Computed values

According to HSEsol, NiBa3O4 in R-3c (+2.4% strain applied along the [11-20] axis) has a net magnetic moment μ of 0.25 μB per atom.

According to r2SCANh, Ga2Ca3As2S2 in R-3m has a net magnetic moment μ of 0.00 μB per atom.

At the r2SCAN+U level, Cu11Mn13O32 in C2/m shows a net magnetic moment μ of 0.68 μB per atom.

At the r2SCAN+U level, CrKP4O12 in C2/m shows a net magnetic moment μ of 0.17 μB per atom.

According to r2SCANh, cubic Nd2O3 (remark: 4f moments left out) has a net magnetic moment μ of 0.00 μB per atom.

At the r2SCAN+U+rVV10 level, HfMnBr6 in P-31c shows a net magnetic moment μ of 0.00 μB per atom.

According to r2SCAN0, Ca3Cr2Si3O12 in Ia-3d (remark: in its own antiferromagnetic order) has a net magnetic moment μ of 0.00 μB per atom.

According to r2SCAN, PtAgBr2F4 in C2/m has a net magnetic moment μ of 0.00 μB per atom.

According to r2SCAN+rVV10, MgCaBaP2 in Cmc21 has a net magnetic moment μ of 0.00 μB per atom.

At the r2SCAN level, Ga2Ca2Ba in C2/m shows a net magnetic moment μ of 0.10 μB per atom.

According to HSE06, CoV in Pm-3m has a net magnetic moment μ of 1.00 μB per atom.

At the r2SCAN level, β-USi2 in P6/mmm shows a net magnetic moment μ of 0.00 μB per atom.

According to r2SCAN, GaRhMnCr in F-43m has a net magnetic moment μ of 0.26 μB per atom.

At the r2SCAN level, Ga5Co6Cr in Cmmm shows a net magnetic moment μ of 0.00 μB per atom.

According to r2SCAN, Ni4CoHf in F-43m has a net magnetic moment μ of 0.43 μB per atom.

At the r2SCAN+U level, MoSc3Na3O8 in C2/m shows a net magnetic moment μ of 0.00 μB per atom.

According to r2SCAN, YbP5 in P21/m has a net magnetic moment μ of 0.00 μB per atom.

At the r2SCAN level, Na2Cr2HfS6 in C2/m shows a net magnetic moment μ of 0.00 μB per atom.

At the r2SCAN level, AlMg3 in Pm-3m shows a net magnetic moment μ of 0.00 μB per atom.

At the HSE06 level, ScPb2SbO6 in Imm2 shows a net magnetic moment μ of 0.00 μB per atom.

At the r2SCAN level, Mg2Sc6CS in Fm-3m shows a net magnetic moment μ of 0.06 μB per atom.

According to PBEsol, Ga2Co2Mn2TiZr in P-4m2 (superlattice period 2 + 2) has a net magnetic moment μ of 0.24 μB per atom.

At the r2SCAN level, Pt5Pd2Fe in I4/mmm (pressurized to 1.5 GPa) shows a net magnetic moment μ of 0.72 μB per atom.

At the r2SCAN level, Rh5Ru3 in Pmm2 shows a net magnetic moment μ of 0.00 μB per atom.

According to r2SCAN, Mn2GeN3 in Cmc21 has a net magnetic moment μ of 0.00 μB per atom.

At the r2SCAN level, Mn3GeN in I4/mcm shows a net magnetic moment μ of 0.65 μB per atom. Measurements on it find a saturation moment per atom of 0.158 μB (T4 tetragonal, approximate, extrapolated to 0 K and infinite field).

According to r2SCAN+U, Mg3Fe3(PO4)4 in P1 has a net magnetic moment μ of 0.15 μB per atom.

According to r2SCAN, MgCu2-type Mo2Hf has a net magnetic moment μ of 0.00 μB per atom.

According to r2SCAN, HfVS2Se2 in C2/m has a net magnetic moment μ of 0.18 μB per atom.

According to r2SCAN, MgCuF5 in C2/c has a net magnetic moment μ of 0.00 μB per atom.

At the HSE06+D3 level, Ga12TeS11 in P1 shows a net magnetic moment μ of 0.00 μB per atom.

According to r2SCAN, La5Tc2O12 in C2/m has a net magnetic moment μ of 0.00 μB per atom.